Simulation summary

At the DFT (r2SCAN) level, Yb8Si11 [Imm2] shows a plasma frequency of 1.77 eV, an rms Fermi velocity ⟨v_F²⟩^(1/2) of 1.82 ×10⁵ m/s, a ρ0λ product of 32.1 ×10⁻¹⁶ Ω m², a lowest free-carrier plasma energy of 1.05 eV, a largest intraband plasma frequency of 2.14 eV and a ρ × λ (best axis) of 23.4 ×10⁻¹⁶ Ω m².

At the DFT (r2SCAN) level, Ti2CoGa3 [P63/mmc] shows a plasma frequency of 2.54 eV, an rms Fermi velocity ⟨v_F²⟩^(1/2) of 3.04 ×10⁵ m/s, a ρ0λ product of 24.1 ×10⁻¹⁶ Ω m², a lowest free-carrier plasma energy of 2.47 eV, a largest intraband plasma frequency of 2.66 eV and a ρ × λ (best axis) of 22.8 ×10⁻¹⁶ Ω m².

At the DFT (r2SCAN) level, Sn2CoDy [P-1] shows a plasma frequency of 1.95 eV, an rms Fermi velocity ⟨v_F²⟩^(1/2) of 3.44 ×10⁵ m/s, a ρ0λ product of 47.8 ×10⁻¹⁶ Ω m², a lowest free-carrier plasma energy of 1.24 eV, a largest intraband plasma frequency of 2.44 eV and a ρ × λ (best axis) of 32.2 ×10⁻¹⁶ Ω m².

According to DFT (r2SCAN), Pt3Si4 [C2/m] has a plasma frequency of 6.27 eV, an rms Fermi velocity ⟨v_F²⟩^(1/2) of 9.05 ×10⁵ m/s, a ρ0λ product of 11.7 ×10⁻¹⁶ Ω m², a lowest free-carrier plasma energy of 4.91 eV, a largest intraband plasma frequency of 6.91 eV and a ρ × λ (best axis) of 9.83 ×10⁻¹⁶ Ω m².

At the DFT (r2SCAN) level, ZnIr2Ba [R3m] shows a plasma frequency of 4.15 eV, an rms Fermi velocity ⟨v_F²⟩^(1/2) of 5.28 ×10⁵ m/s, a ρ0λ product of 18.2 ×10⁻¹⁶ Ω m², a lowest free-carrier plasma energy of 1.71 eV, a largest intraband plasma frequency of 4.94 eV and a ρ × λ (best axis) of 12.8 ×10⁻¹⁶ Ω m².

According to DFT (r2SCAN), ScMg2Pt2 [Pmmn] has a plasma frequency of 4.52 eV, an rms Fermi velocity ⟨v_F²⟩^(1/2) of 5.89 ×10⁵ m/s, a ρ0λ product of 15.1 ×10⁻¹⁶ Ω m², a lowest free-carrier plasma energy of 3.75 eV, a largest intraband plasma frequency of 5.12 eV and a ρ × λ (best axis) of 12.5 ×10⁻¹⁶ Ω m².

According to DFT (r2SCAN), Co2TbB2 [I4/mmm] has a plasma frequency of 4.32 eV, an rms Fermi velocity ⟨v_F²⟩^(1/2) of 5.47 ×10⁵ m/s, a ρ0λ product of 14.7 ×10⁻¹⁶ Ω m², a lowest free-carrier plasma energy of 3.86 eV, a largest intraband plasma frequency of 5.13 eV and a ρ × λ (best axis) of 10.1 ×10⁻¹⁶ Ω m².

At the DFT (r2SCAN) level, Zn8Sc [I4/mmm] shows a plasma frequency of 5.62 eV, an rms Fermi velocity ⟨v_F²⟩^(1/2) of 7.49 ×10⁵ m/s, a ρ0λ product of 13.4 ×10⁻¹⁶ Ω m², a lowest free-carrier plasma energy of 4.97 eV, a largest intraband plasma frequency of 6.75 eV and a ρ × λ (best axis) of 10.1 ×10⁻¹⁶ Ω m².

At the DFT (r2SCAN) level, CuSr2Ge2Si [Fmmm] shows a plasma frequency of 1.69 eV, an rms Fermi velocity ⟨v_F²⟩^(1/2) of 4.29 ×10⁵ m/s, a ρ0λ product of 77.3 ×10⁻¹⁶ Ω m², a lowest free-carrier plasma energy of 1.26 eV, a largest intraband plasma frequency of 1.92 eV and a ρ × λ (best axis) of 59.2 ×10⁻¹⁶ Ω m².

At the DFT (r2SCAN) level, Ca2YCu9 [P63/mmc] shows a plasma frequency of 3.58 eV, an rms Fermi velocity ⟨v_F²⟩^(1/2) of 3.96 ×10⁵ m/s, a ρ0λ product of 17.2 ×10⁻¹⁶ Ω m², a lowest free-carrier plasma energy of 3.35 eV, a largest intraband plasma frequency of 4.00 eV and a ρ × λ (best axis) of 14.2 ×10⁻¹⁶ Ω m².

At the DFT (r2SCAN) level, Ti4SnC2Bi [P-6m2] shows a plasma frequency of 4.82 eV, an rms Fermi velocity ⟨v_F²⟩^(1/2) of 4.94 ×10⁵ m/s, a ρ0λ product of 11.3 ×10⁻¹⁶ Ω m², a lowest free-carrier plasma energy of 1.90 eV, a largest intraband plasma frequency of 5.75 eV and a ρ × λ (best axis) of 8.04 ×10⁻¹⁶ Ω m².

According to DFT (r2SCAN), MnScLaGe2 [I-4m2] has a plasma frequency of 1.13 eV, an rms Fermi velocity ⟨v_F²⟩^(1/2) of 2.97 ×10⁵ m/s, a ρ0λ product of 122 ×10⁻¹⁶ Ω m², a lowest free-carrier plasma energy of 0.86 eV, a largest intraband plasma frequency of 1.25 eV and a ρ × λ (best axis) of 103 ×10⁻¹⁶ Ω m².

At the DFT (r2SCAN) level, Zn2Cu3Ta [P4/mmm] shows a plasma frequency of 6.62 eV, an rms Fermi velocity ⟨v_F²⟩^(1/2) of 7.79 ×10⁵ m/s, a ρ0λ product of 9.02 ×10⁻¹⁶ Ω m², a lowest free-carrier plasma energy of 4.78 eV, a largest intraband plasma frequency of 7.36 eV and a ρ × λ (best axis) of 7.20 ×10⁻¹⁶ Ω m².

At the DFT (r2SCAN) level, V5Pt [C2/m] shows a plasma frequency of 4.62 eV, an rms Fermi velocity ⟨v_F²⟩^(1/2) of 4.12 ×10⁵ m/s, a ρ0λ product of 10.4 ×10⁻¹⁶ Ω m², a lowest free-carrier plasma energy of 4.11 eV, a largest intraband plasma frequency of 4.94 eV and a ρ × λ (best axis) of 9.07 ×10⁻¹⁶ Ω m².

According to DFT (r2SCAN), TiHf2N3 [Immm] has a plasma frequency of 5.02 eV, an rms Fermi velocity ⟨v_F²⟩^(1/2) of 6.16 ×10⁵ m/s, a ρ0λ product of 13.5 ×10⁻¹⁶ Ω m², a lowest free-carrier plasma energy of 4.20 eV, a largest intraband plasma frequency of 5.40 eV and a ρ × λ (best axis) of 11.2 ×10⁻¹⁶ Ω m².

At the DFT (r2SCAN) level, Nb2FeSe4 [C2/m] shows a plasma frequency of 1.47 eV, an rms Fermi velocity ⟨v_F²⟩^(1/2) of 2.35 ×10⁵ m/s, a ρ0λ product of 58.0 ×10⁻¹⁶ Ω m², a lowest free-carrier plasma energy of 0.95 eV, a largest intraband plasma frequency of 1.88 eV and a ρ × λ (best axis) of 38.4 ×10⁻¹⁶ Ω m².

At the DFT (r2SCAN) level, V2Pd6Au [C2/m] shows a plasma frequency of 2.17 eV, an rms Fermi velocity ⟨v_F²⟩^(1/2) of 2.01 ×10⁵ m/s, a ρ0λ product of 24.0 ×10⁻¹⁶ Ω m², a lowest free-carrier plasma energy of 1.73 eV, a largest intraband plasma frequency of 2.67 eV and a ρ × λ (best axis) of 16.5 ×10⁻¹⁶ Ω m².

At the DFT (r2SCAN) level, CuPdRhFe [F-43m] shows a plasma frequency of 5.04 eV, an rms Fermi velocity ⟨v_F²⟩^(1/2) of 6.68 ×10⁵ m/s, a ρ0λ product of 14.5 ×10⁻¹⁶ Ω m² and a degree of transport spin polarisation of 55 %.

At the DFT (r2SCAN) level, Sn2In3RhCa3 [P-62m] shows a plasma frequency of 3.65 eV, an rms Fermi velocity ⟨v_F²⟩^(1/2) of 4.60 ×10⁵ m/s, a ρ0λ product of 19.5 ×10⁻¹⁶ Ω m², a lowest free-carrier plasma energy of 3.60 eV, a largest intraband plasma frequency of 3.67 eV and a ρ × λ (best axis) of 17.8 ×10⁻¹⁶ Ω m².

According to DFT (r2SCAN), Ga4Rh2Mg [P4_2/mnm] has a plasma frequency of 4.22 eV, an rms Fermi velocity ⟨v_F²⟩^(1/2) of 5.76 ×10⁵ m/s, a ρ0λ product of 16.9 ×10⁻¹⁶ Ω m², a lowest free-carrier plasma energy of 3.81 eV, a largest intraband plasma frequency of 4.41 eV and a ρ × λ (best axis) of 16.0 ×10⁻¹⁶ Ω m².

According to DFT (r2SCAN), LuRa2PoO6 [Fm-3m] has a plasma frequency of 2.40 eV, an rms Fermi velocity ⟨v_F²⟩^(1/2) of 3.56 ×10⁵ m/s and a ρ0λ product of 31.1 ×10⁻¹⁶ Ω m².

According to DFT (r2SCAN), AlGaSc2 [P4/mmm] has a plasma frequency of 3.67 eV, an rms Fermi velocity ⟨v_F²⟩^(1/2) of 4.95 ×10⁵ m/s, a ρ0λ product of 19.6 ×10⁻¹⁶ Ω m², a lowest free-carrier plasma energy of 3.65 eV, a largest intraband plasma frequency of 3.71 eV and a ρ × λ (best axis) of 19.2 ×10⁻¹⁶ Ω m².

At the DFT (r2SCAN) level, Y2RhP [Amm2] shows a plasma frequency of 1.15 eV, an rms Fermi velocity ⟨v_F²⟩^(1/2) of 2.72 ×10⁵ m/s, a ρ0λ product of 113 ×10⁻¹⁶ Ω m², a lowest free-carrier plasma energy of 0.66 eV, a largest intraband plasma frequency of 1.37 eV and a ρ × λ (best axis) of 75.2 ×10⁻¹⁶ Ω m².

According to DFT (r2SCAN), RhLa2Ge6 [P-3m1] has a plasma frequency of 4.34 eV, an rms Fermi velocity ⟨v_F²⟩^(1/2) of 7.04 ×10⁵ m/s, a ρ0λ product of 19.5 ×10⁻¹⁶ Ω m², a lowest free-carrier plasma energy of 3.65 eV, a largest intraband plasma frequency of 4.64 eV and a ρ × λ (best axis) of 17.6 ×10⁻¹⁶ Ω m².